Q: What does GGA-PBEsol give for NaZn₂ (Fd3̄m)?
A: The lowest optical phonon frequency at Γ (imaginary shown as negative) is 105.1 cm⁻¹, the average linear CTE at 300 K is 31.49 ×10⁻⁶ K⁻¹, the mode-averaged Grüneisen parameter at T = 300 K is 1.802, the Cp at 300 K is 76.65 J/(mol K) and the entropy S at T = 298.15 K is 118.02 J/(mol K).